We ran DFT (r2SCAN) on PdSi3P4 [I-42m] and found that its energy separation ΔE to the next valence band is 0.00 eV.
We ran DFT (r2SCAN) on ThNF [R-3m] and found that its electron band mass is 1.30 mₑ.
We ran DFT (r2SCAN) on SrLaCuGaO5 [Cm] and found that its phonon cut-off frequency ν_max is 725 cm-1, its highest LO phonon frequency at Γ is 721 cm-1, its first moment of the normalized phonon density of states is 294 cm-1, its TD derived from the average phonon frequency is 565 K, its widest phononic band gap is 0 cm-1 and its vibrational zero-point energy is 54.7 meV per atom.
We ran DFT (r2SCAN) on Sc2PdSi [Amm2] and found that its ε′(633 nm) is 0.66 and its imaginary part of the dielectric constant at a wavelength of 633 nm is 17.
We ran Boltzmann equation in PET-MAD, on a structure that the potential relaxed and DFT didn't on LuRh3O6 [C2/m] (temperature: 300) and found that its average lattice thermal conductivity at 300 K from the Boltzmann transport equation with a machine-learned potential is 19.80 W m⁻¹ K⁻¹, its BTE-calculated κ_latt in the direction of easiest heat flow at 300 K (ML interatomic potential) is 29.74 W m⁻¹ K⁻¹, its min. principal κL (300 K, BTE, MLIP) is 7.44 W m⁻¹ K⁻¹, its max-to-min anisotropy ratio of the phonon thermal conductivity at 300 K from BTE calculations with a machine-learned force field is 4.00, its isotropic average of κl at 300 K in the absence of isotopic disorder (MLFF-based Boltzmann transport calculation) is 19.82 W m⁻¹ K⁻¹ and its MLIP-BTE average phonon linewidth normalized by frequency at 300 K is 0.87 %.
When Ca2InGaF8 [P2/m] is calculated with DFT (r2SCAN), the Vzz at the Ca nucleus is 3.12 ×10²¹ V/m², the η of the EFG at Ca is 0.41, the magnitude of the Ca quadrupole coupling constant is 3.08 MHz, the highest Ca NQR frequency is 0.649 MHz, the Vzz at the In nucleus is -8.58 ×10²¹ V/m² and the η of the EFG at In is 0.63.
When NiAu2Zn2 [C2/m] is calculated with DFT (r2SCAN), the ε′(633 nm) is -7.4 and the imaginary part of the dielectric constant at a wavelength of 633 nm is 21.
We ran HSE06 + spin-orbit coupling on electrons in ZnPt3O6 [Cmmm] and found that its maximum PF/τ at 300 K with a Seebeck coefficient of at least 100 μV/K in magnitude is 17 ×10¹⁰ W/(m K² s).
Experimentally, AgIO3 (Pca21) has a band gap of 3.4 eV (approximate value). We ran an optimally tuned hybrid with spin-orbit coupling on AgIO3 [Pca2_1] (on the r2SCAN+rVV10 structure) and found that its computed band gap is 5.13 eV.
We ran SevenNet-0 (machine-learned potential) on PbCdSnS3 [P3m1] (+1.5% biaxial strain in the (0001) plane) and found that its lowest zone-center optical phonon frequency (negative if imaginary) is -39.91 cm-1.
When a (001) slab of MnFe4SiB2 [I4/mcm] (outermost layer a half-occupied layer of Si, subsurface 2 Fe) is calculated with DFT (r2SCAN), the atom-projected moment m of the Mn atoms closest to the surface is 2.56 μB.
When Sr3CaBi2O9 [P-1] is calculated with r2SCAN shifted to the HSE06 gap, the computed optical absorption onset relative to Eg is 0.35 eV, the threshold energy for direct absorption of 10 per micrometer is 3.05 eV, the coefficient of direct absorption for 589 nm light is 0.00 per μm and the limiting efficiency of a 0.5-micrometre-thick solar cell based on the direct absorption spectrum is 9.8 %.
We ran r2SCAN + spin-orbit coupling on SrLaTa2O3N3 [P1] and found that its relaxation-time-normalized electrical conductivity of the undoped crystal along its most conductive axis at 900 K is 0.0040 ×10¹⁸ per Ω m s, its undoped electrical conductivity over relaxation time along the second principal axis at 900 K is 0.0021 ×10¹⁸ per Ω m s and its σ3/τ (undoped, 900 K) is 0.0014 ×10¹⁸ per Ω m s.
When AgMnTe2 [P1] is calculated with r2SCAN+rVV10, the ΔEf is -0.26 eV atom⁻¹.
When the (110) surface of Mn2Sn3O8 [C2/m] (ending in O over O and Mn, from the bulk band edges) is calculated with r2SCAN+U, the surface EA is 4.97 eV.
We ran r2SCAN+rVV10 on Ba2In2Bi2Sb [C2/m] and found that its L* value is 75, its a* value is 2, its CIELAB b* is 0.00 and its CIELAB chroma C* is 2.
We ran r2SCAN+U+rVV10 on (NH4)2Ni(H2P2O7)2·2H2O [P-1] and found that its Vzz at the N nucleus is 0.38 ×10²¹ V/m², its η of the EFG at N is 0.82, its magnitude of the N quadrupole coupling constant is 0.187 MHz, its highest N NQR frequency is 0.178 MHz, its Vzz at the Ni nucleus is 2.87 ×10²¹ V/m² and its η of the EFG at Ni is 0.86.
We ran r2SCAN+U+rVV10 and HSE06 on FeC6O4Cl2·3H2O [C2/c] and found that its highest polar LO phonon frequency is 3675 cm-1.
When Y3IrI3 [P2_1/m] is calculated with r2SCAN+rVV10, the mean net atomic charge of Y from Bader analysis is 1.67 e, the mean net atomic charge of Ir from Bader analysis is -2.67 e and the mean net atomic charge of I from Bader analysis is -0.78 e.
When Ba2AcSbO6 [R-3] is calculated with hybrid DFT (HSE06), the computed band gap is 5.41 eV.
When Mn2FeTa6O18 [C2/m] is calculated with r2SCAN+U, the mean Bader basin volume V_Bader of Mn is 9.7 Å^3, the mean Bader basin volume V_Bader of Fe is 9.6 Å^3, the mean Bader basin volume V_Bader of Ta is 9.0 Å^3 and the mean Bader basin volume V_Bader of O is 13.0 Å^3.
We ran PET-OMAD-S (machine-learned potential) on LiICl2 [P63/mmc] (at 0.5 GPa) and found that its cell volume per atom is 25.0 Å3/atom.
When Rb3TlCl4 [I4/mmm] (-1.5% biaxial strain in the (100) plane) is calculated with hybrid DFT (HSE06), the computed min. direct gap is 4.736 eV.
We ran r2SCAN+rVV10 with HSE06 band edges on Zn vacancy in Zn2Sn2As3P [C2] (in the growth that favours it most) (remark: further charges may be stable) and found that its defect formation enthalpy with the Fermi energy at midgap is 1.47 eV.
We ran DFT (r2SCAN) on BaPtAl4 [Pmma] and found that its L* value is 78, its a* value is 1, its CIELAB b* is -2 and its CIELAB chroma C* is 2.
When Mo2BeB [Amm2] is calculated with r2SCAN with the coupling to phonons, the Sommerfeld constant γ from r2SCAN is 6.01 mJ/(mol K²).
We ran r2SCAN+rVV10 on C7H7Br2N [P2_1/c] and found that its energy separation ΔE to the next valence band is 0.00 eV.
When CeRu4P12 [Im-3] is calculated with rVV10, the Ce spin magnetic moment ms is 0.00 μB.
We ran r2SCAN+rVV10 on a (010) slab of Ni3Te2Se4 [C2/m] (7.3 Å film) (remark: doubtful: it includes the strain energy of another functional's geometry) and found that its surface formation energy is 0.81 J/m^2.
When Pd in place of Ti at the interface of TiSi(111) on Si(001) (1.12×10¹⁴ per cm²) is calculated with DFT (r2SCAN) (remark: another sort of site lies lower; an idealized interface; this method failed its lab check), the dopant energy at the interface relative to that in bulk TiSi is -0.98 eV and the ΔSBH for electrons (doped − undoped) is 0.04 eV.
We ran DFT (r2SCAN) on CaPdO3 [Pnma] and found that its cell volume per atom is 11.4 Å3/atom.
When Eu5Pd2 [C2/c] is calculated with DFT (r2SCAN), the bulk modulus is 29 GPa.